Simulation summary

r2SCAN+rVV10 predicts that monoclinic BaBiAlS4 (space group P2_1/c) has a conventional cell volume of 724.9 Å³ and a number of formula units Z of 4. DFT-r2SCAN predicts that monoclinic Mg2B2O5 has a conventional cell volume of 341.3 Å³ and a number of formula units Z of 4. DFT-r2SCAN gives Pb5SSe3Te (space group R3m) a conventional cell volume (hexagonal axes, 30 atoms) of 896.8 Å³. revTPSS predicts that tetragonal Sb (space group I4_1/amd) has a conventional cell volume of 113.0 Å³ and a number of atoms in the cell of 4. r2SCAN+rVV10 gives triclinic Mn3Br2Cl5 (space group P-1) a conventional cell volume (Z = 2) of 477.4 Å³. DFT-r2SCAN predicts that tetragonal CuZn4O5 (space group I-4m2) has a conventional cell volume of 235.4 Å³ and a number of formula units Z of 2. DFT-r2SCAN predicts that trigonal NiRhSn2 (space group P-3m1) has a conventional cell volume of 72.32 Å³ and a number of atoms in the cell of 4. PET-MAD-S 1.6 (machine-learned potential) gives hexagonal KBeSb (space group P6_3/mmc) a conventional cell volume (6 atoms) of 166.7 Å³. DFT-r2SCAN predicts that CdBiS2Br (space group C2/m) has a conventional cell volume (Z = 4) of 508.8 Å³ and a volume per atom of 25.44 Å³. DFT-r2SCAN gives hexagonal YCrC2 (space group P6_3/mmc) a conventional cell volume (8 atoms) of 96.00 Å³. PET-MAD-S 1.6 (machine-learned potential) predicts that AlNbC (space group R3m) has a conventional cell volume (hexagonal axes, 9 atoms) of 114.1 Å³. DFT-r2SCAN gives NaLaZr2O6 (space group R3) a conventional cell volume (hexagonal axes, Z = 3) of 406.2 Å³. DFT-r2SCAN gives monoclinic WTi4 (space group C2/m) a conventional cell volume (Z = 2) of 167.6 Å³. DFT-r2SCAN gives rhombohedral AlB3P4 (space group R3m) a conventional cell volume (hexagonal axes, 24 atoms) of 327.6 Å³. DFT-r2SCAN gives tetragonal Ta4Re3Pd (space group P4/mmm) a conventional cell volume of 130.2 Å³, a number of formula units Z of 1 and a volume per atom of 16.28 Å³. SCAN predicts that L12 Pt3Sn (space group Pm-3m) has a conventional cell volume (Z = 1) of 63.16 Å³.